Simulation summary

Calculations on LaMn₂C₂ in Fddd with r²SCAN yield an ε″ (interband, 0.5 eV) of 58, an ε″ (interband, 0.75 eV) of 35, an ε″ (interband, 1 eV) of 24, an ε″ (interband, 1.25 eV) of 24, an ε″ (interband, 1.5 eV) of 19 and an ε″ (interband, 2 eV) of 16.
Calculations on the (001) CrThS₃ surface in Pnma (terminated by Th over 2 S, from the bulk band edges) with HSE06 yield a surface ionization potential (IP) of 4.6 eV.
Calculations on Nb₂NiZn₃ in P6₃/mmc with r²SCAN yield a net spin moment of 0.2 Bohr magnetons per atom.
With r2SCAN+rVV10, we obtain for Si₂C₂H₃Cl₅ in P1̄ a 44 component of the elastic stiffness tensor in Voigt notation of 10.4 GPa, a 55 component of the elastic stiffness tensor in Voigt notation of 5.2 GPa, a 66 component of the elastic stiffness tensor in Voigt notation of 4.5 GPa, a 14 component of the elastic stiffness tensor in Voigt notation of -1.3 GPa, a 15 component of the elastic stiffness tensor in Voigt notation of -0.5 GPa and a 16 component of the elastic stiffness tensor in Voigt notation of 2.4 GPa.
Calculations on a Ca₃Co/amorphous hafnium oxide stack with r2SCAN with HSE06 band edges (remark: a learned potential made the glass; doubtful) yield a p-type Schottky barrier of 4.567 eV.
Calculations on SrZrTiIr2 in I-4m2 with r²SCAN yield a wavelength of the reflectance dip of 400 nm and a R at the reflectance dip of 38 %.
Calculations on Ti2GeC MAX phase in P63/mmc with r²SCAN yield a Ti RMS displacement per axis at 298 K of 0.057 Å, a Ge RMS displacement per axis at 298 K of 0.087 Å and a C RMS displacement per axis at 298 K of 0.062 Å.
Calculations on Hf2CN4 in P-3m1 (+3% biaxial strain in the (0001) plane, other dimensions held) with HSE06 yield an electron effective mass of 0.85 m0.